Calculated properties

r²SCAN gives Ta₆VMn₅ (Cmmm) a site-averaged V spin moment ms in atom-centred spheres of 1.03 Bohr magnetons.
r2SCAN+rVV10 with HSE06 band edges gives the point defect V_Se in 2H-tungsten diselenide (P6₃/mmc) an E_ZPL (hole capture, initial charge -1) of 1.16 eV, a reorganisation energy λ for hole capture by a centre of charge -1 of 0.12 eV, an average phonon energy for hole capture in charge state -1 of 17 meV, a Huang–Rhys factor S (lower bound, hole capture, q = -1) of 6.7, a classical hole capture barrier from the configuration coordinate diagram (initial charge -1) of 2.36 eV and a photoluminescence peak energy for radiative recombination of a valence-band hole with the defect in charge state -1 of 1.05 eV.
MS2 predicts that Cr₃B₄ (Immm) has a spin magnetic moment of Cr of 1.36 Bohr magnetons.
HSE predicts that SrRuF₅ (C2/c) has a maximum absolute local magnetic moment on Ru (atomic-sphere integration) of 0.64 Bohr magnetons.
r²SCAN gives YHfN2 (R-3m) a net spin moment of 0.00 μB/atom.
r²SCAN gives MgP₄O₁₁ (magnesium ultraphosphate) (P2₁/c) a 46 component of the elastic stiffness tensor in Voigt notation of -8.1 GPa.
r²SCAN predicts that YAu₂Sb (I4/mmm) has an incompressibility of 95 GPa.
r2SCAN+U gives Bi₁₇W₃O₃₃ (P1) a crystal density of 9.01 g/cm³ and an energy relative to competing phases of 53 meV atom⁻¹.
HSE06+SOC predicts that electron carriers in Ni2In-type calcium hydride has a thermoelectric power at 300 K and a carrier density of 1e+18 cm⁻³ of -518 μV K⁻¹, a thermoelectric power at 300 K and a carrier density of 1e+19 cm⁻³ of -322 μV K⁻¹, a thermoelectric power at 300 K and a carrier density of 1e+20 cm⁻³ of -144 μV K⁻¹ and a thermoelectric power at 300 K and a carrier density of 1e+21 cm⁻³ of -38 μV K⁻¹.
r²SCAN predicts that Cr₃Co (Pm3̄n) has a net magnetization of 0.016 T and a spin polarisation at the Fermi level of 2 %.
GGA-PBEsol predicts that Cr₄AgZnSe₈ (F4̄3m) has a net spin moment of 0.79 μB/atom.
MS2 gives Nb4C2SiSn (P-6m2) (remark: doubtful: it includes the strain energy of another functional's geometry) a ΔEf of -0.53 eV atom⁻¹.